Simulation summary

Q: What does HSE06 hybrid DFT give for Pt4SnSi3S4 (P1) (remark: doubtful: it includes the strain energy of another functional's geometry)?
A: The E_mix (ref. PtSiS and PtSnS, both Pca21) is 39.17 meV atom⁻¹.